We ran HSE06 hybrid DFT on monoclinic Pb4Se2STe [Cm] and found that its shortest S–neighbor distance in the first coordination shell is 2.971 Å and its maximum first-shell bond length around sulfur is 3.071 Å.